compound; symmetry; case; method; remark; result
Cd4Te3Se; Pmm2, no. 25; Te self-interstitial (Te_i); r²SCAN+rVV10 with HSE06 band edges; -; "transition level ε(+2/+1) measured from the VBM 0.08 eV; transition level ε(+2/+1) measured down from the CBM 1.31 eV; transition level ε(+1/0) measured from the VBM 0.17 eV; transition level ε(+1/0) measured down from the CBM 1.23 eV"
Sm2Ti2O5S2; I4/mmm; Mg on Sm's site; hybrid DFT (HSE06); "further charges may be stable; 4f levels left out"; "transition level ε(0/−1) measured from the VBM 0.03 eV; transition level ε(0/−1) measured down from the CBM 1.95 eV"